Simulation summary

According to r²SCAN, Mn₂Pt₅Ga in Cmmm, orthorhombic has a cell volume per atom of 14.9 Å³ per atom.
According to r²SCAN, δ-NiIn in Pm-3m has a Drude plasma frequency of 7.02 eV, a root mean square (RMS) electron velocity on the Fermi surface of 8.18 ×10⁵ m/s and a ρ_0λ product of 8.20 ×10⁻¹⁶ Ω m².
According to r²SCAN+rVV10, UBr₃Cl in C2/m, monoclinic has an energy above the convex hull of 17 meV atom⁻¹, a cohesion energy of 4.09 eV per atom, a density of 5.17 g/cm^3 and an E_form (SOC) of -1.740 eV per atom. In experiments on UBr3Cl (phase not stated), the formation enthalpy is -220.1 kcal/mol, or -1.909 eV/atom (298 K, relative to gaseous Br2 or I2, inferred from tabulated entropies).
At the r²SCAN level, a-Nb₁₃.₄Si₁₀.₉Ti₆.₈O₆₈.₉ (remark: a learned potential made the glass) shows a static k value of 13.960.
At the r²SCAN with spin–orbit coupling level, Ag₂GeSe₂S in Cmc2₁, orthorhombic (remark: The undoped crystal's own electrons and holes change the coefficient by 10 μV/K or more up to 10¹⁸ per cm³ at 600 K and up to 10¹⁹ at 900 K, and the second set's often at heavier doping and lower temperature too. Those values, of which some even have their sign reversed, hang on the gap, and on giving electrons and holes the same relaxation time. r2SCAN usually makes a gap too narrow. HSE06 gives these bands a gap of 1.05 eV) shows a Seebeck tensor component S_cc at 300 K without doping of -739 μV/K, a Seebeck tensor component S_cc at 600 K without doping of -388 μV/K and a Seebeck tensor component S_cc at 900 K without doping of -267 μV/K.
At the r²SCAN level, ScRh₆SiP₃ in P6̄, hexagonal shows an average QTAIM atomic volume of Sc of 10.6 Å³, an average QTAIM atomic volume of Rh of 15.4 Å³, an average QTAIM atomic volume of Si of 9.7 Å³ and an average QTAIM atomic volume of P of 13.9 Å³.
At the LDA level, YbNi4Zn in F-43m (remark: 4f moments left out) shows a highest spin magnetic moment among all atomic sites of 0.000 μB.
At the r²SCAN level, YCu₂Al₉ in I4₁/amd, tetragonal shows a closest Cu–Al contact distance of 2.56 Å and a closest Y–Al contact distance of 3.29 Å.
At the r²SCAN+rVV10 level, Sr₂IrN in I4̄2d, tetragonal shows a Fermi-level DOS projected onto Sr 4d orbitals (per eV per Sr atom) of 0.55, a Fermi-level DOS projected onto Ir 5d orbitals (per eV per Ir atom) of 0.38 and a Fermi-level DOS projected onto N 2p orbitals (per eV per N atom) of 0.21.
At the r²SCAN+rVV10 shifted to the HSE06 gap level, C₃₀H₃₀O₄ in P1̄, triclinic shows a refractive index (589 nm, 18° from c) of 0.28, a refractive index at 589 nm in a direction 28° from the b axis of 1.84 and a principal refractive index at 589 nm (59° from a) of 1.99.
According to r²SCAN, TeSe3O9 in Cc has a calculated minimum vertical band gap in the presence of SOC of 2.73 eV.
According to r²SCAN, Sc3Pd2Si3 in Cmcm has an elastic constant C11 of 213 GPa, an elastic constant C12 of 110 GPa, an elastic constant C13 of 61.5 GPa, an elastic constant C22 of 190 GPa, an elastic constant C23 of 94.1 GPa and an elastic constant C33 of 204 GPa.
According to r²SCAN+rVV10, WMo₂Te₆ in C2/m, monoclinic (+1.2% biaxial strain in the (001) plane) has a longest Mo–X distance (X = first-shell neighbor) of 3.117 Å and a strain along the (001) plane normal of -0.666 %.
According to r²SCAN+rVV10, PdSeS in P2₁2₁2₁, orthorhombic has a density of 5.85 g/cm^3, a decomposition energy ΔE_d (compound minus competing phases) of 14 meV atom⁻¹ and a cohesion energy of 3.71 eV per atom.
At the r²SCAN+U+rVV10 level, MnBr3 in P-1 shows a cell volume per atom of 27.6 Å³ per atom.
According to PET-OMat-S+D3(BJ) (machine-learned potential), CdZn3SeTe3 in Amm2 (remark: without LO-TO splitting) has a highest Γ-point phonon frequency of 198 1/cm.
At the r²SCAN level, Pt₃ZnB in C2/m, monoclinic shows a Drude plasma frequency of 5.69 eV, a root mean square (RMS) electron velocity on the Fermi surface of 7.77 ×10⁵ m/s, a ρ_0λ product of 12.4 ×10⁻¹⁶ Ω m², a lowest plasma frequency ω_p of 4.60 eV, a max. plasma freq. of 6.40 eV and a product of bulk resistivity and mean free path (ρ_0λ) along the optimal axis of 10.0 ×10⁻¹⁶ Ω m².
At the r²SCAN level, CaY₈ in I4/mmm, tetragonal shows a logarithmic volume derivative of the magnetic moment of 1.04 and a B of 35.4 GPa.
At the r²SCAN level, copper iron selenide in P4̄2m, tetragonal shows a T_N of 796 K, a mean-field critical temperature of 1230 K, a paramagnetic Curie temperature θ_p of -1080 K, a magnon band width of 162 meV, a maximum magnon velocity of 67 km/s and a minimum magnon velocity v_min of 34 km/s.
According to r²SCAN, Sc5Zr3N8 in R-3m has a hyperbolic bandwidth of 0.00 eV and an absorptive part ε_2 of the interband dielectric function averaged from 800 to 2500 nm of 1.2.
According to r²SCAN, Pd₃AuBi₂Sb₆ in R3̄, rhombohedral (remark: metallic, and in good metals electrons carry most of the heat) has a ratio of bulk modulus to shear modulus of 2.60, a speed of sound (longitudinal) of 3.75 km/s, a transverse sound velocity of 1.89 km/s, a v_m of 2.12 km/s, a Debye temperature of 218 K and a theoretical minimum κ_L of 0.50 W m-1 K-1.
According to r²SCAN+rVV10, CaY2Te2Se2 in P2/m has an energy above the convex hull of 23 meV atom⁻¹, a cohesion energy of 5.02 eV per atom, a density of 4.79 g/cm^3 and an E_form (SOC) of -1.967 eV per atom.
At the r²SCAN level, a random alloy of Sc2Ge0.2Si1.8O7 in C2/m shows a cell volume per atom of 11.6 Å³ per atom.
At the r²SCAN level, Ca4NH5 in Immm shows a formation energy from the elements of -0.73 eV per atom.